Calculated properties

orthorhombic Ti5Al3 in Cmmm was studied in DFT-PBEsol, where its formation energy equals -0.32 eV per atom.
Within DFT-r2SCAN, hexagonal Sc2Fe3Rh in P63/mmc is found to have a formation energy of -0.36 eV per atom.
orthorhombic Sr2Cu2SiGe3 in Amm2 was studied in DFT-r2SCAN, where its formation energy equals -0.43 eV per atom.
Within DFT-r2SCAN, Rb2Nb3F9 in C2/m is found to have a formation energy of -3.03 eV per atom.
Within DFT-r2SCAN, trigonal TiNb3C2P2 in P3m1 is found to have a formation energy of -0.97 eV per atom.
Within DFT-r2SCAN, tetragonal Ti2VAuC in P4/mmm is found to have a formation energy of -0.63 eV per atom.
trigonal WReS2Se2 in P3m1 was studied in r²SCAN+D3(BJ), where its formation energy equals -0.52 eV per atom.
Within r²SCAN+U+rVV10, RbCuPuBr6 in C2/c is found to have a formation energy of -1.42 eV per atom.
Within DFT-r2SCAN, orthorhombic Ba6Ga2Sb in Immm is found to have a formation energy of -0.54 eV per atom.
Within DFT-HSE06, rhombohedral Rb2NaMoO3F3 in R3m (non-spin-polarized) is found to have a formation energy of -2.51 eV per atom.
Within BEEF-vdW, CaMnAs in P4/nmm is found to have a formation energy of -0.58 eV per atom.
Within r²SCAN-L, orthorhombic Pd2Al in Pnma is found to have a formation energy of -0.78 eV per atom.
rhombohedral Ta2Co3NiSi6 in R3m was studied in mBEEF (remark: doubtful: it includes the strain energy of another functional's geometry), where its formation energy equals -0.28 eV per atom.
Within DFT-r2SCAN, triclinic Sr2IrSiSe6 in P-1 is found to have a formation energy of -1.19 eV per atom.
hexagonal Sc3Zn2In3 in P-62m was studied in DFT-r2SCAN, where its formation energy equals -0.45 eV per atom.
Within DFT-r2SCAN, hexagonal Sc2SbSe in P-6m2 is found to have a formation energy of -1.47 eV per atom.
orthorhombic BaFeCoP2 in F222 was studied in DFT-HSE06 (remark: doubtful: it includes the strain energy of another functional's geometry), where its formation energy equals -0.53 eV per atom.
Within MACE-MPA-0 (machine-learned potential), orthorhombic La2Si3 in Imm2 is found to have a formation energy of -0.66 eV per atom.
monoclinic BiTaTe4 in C2/m was studied in rev-vdW-DF2, where its formation energy equals -0.16 eV per atom.
tetragonal ScTi3Rh12 in P4/mmm was studied in DFT-r2SCAN, where its formation energy equals -0.66 eV per atom.
cubic ZrAgCu4 in F-43m was studied in PET-OMat-S (machine-learned potential), where its formation energy equals -0.16 eV per atom.
Within DFT-r2SCAN, monoclinic K3Zn2IrO6 in C2/m is found to have a formation energy of -1.40 eV per atom.
hexagonal LaPtPdIn in P63mc was studied in DFT-HSE06 (remark: doubtful: it includes the strain energy of another functional's geometry), where its formation energy equals -1.05 eV per atom.
rhombohedral AgBr3 in R-3m was studied in rSCAN, where its formation energy equals -0.35 eV per atom.